Computed values

## monoclinic La2BiSbO8 in No. 5
SevenNet-0+D3(BJ) (machine-learned potential) results
cell volume V (Z = 2): 348.0 Å³

## cubic W in No. 229
PBE results
conventional cell volume: 32.32 Å³
number of atoms in the cell: 2

## hexagonal TlHF2 in No. 194
SevenNet-0 (machine-learned potential) results
volume of the unit cell: 159.8 Å³
number of formula units Z: 2

## YTc2 in P63/mmc
r2SCAN results
unit cell volume (Z = 4): 220.0 Å³

## magnetite (Fe3O4)
RPBE results
volume of the conventional unit cell (56 atoms): 610.4 Å³
volume per atom: 10.90 Å³

## monoclinic Pb2WO5 in No. 12
PBEsol results
cell volume: 557.8 Å³
number of formula units Z: 4

## triclinic C5H9NO3S in No. 2
r²SCAN+rVV10 results
unit cell volume: 355.3 Å³
number of formula units Z: 2

## CoPd8 in I4/mmm
r2SCAN results
volume of the unit cell: 263.3 Å³
number of formula units Z: 2
volume per atom: 14.63 Å³

## GeSi4 in R-3m
PET-OMat-S (machine-learned potential) results
cell volume V (hexagonal axes): 629.5 Å³
number of atoms in the cell: 30

## orthorhombic AgZnTe2 in No. 43
PBEsol results
cell volume (32 atoms): 922.2 Å³
volume per atom: 28.82 Å³

## monoclinic NaPb2NpBr8 in No. 10
r²SCAN+rVV10 results
unit cell volume (Z = 1): 416.3 Å³
volume per atom: 34.69 Å³

## KCsAl2Si2 in P4mm
LDA results
volume of the conventional unit cell (6 atoms): 154.2 Å³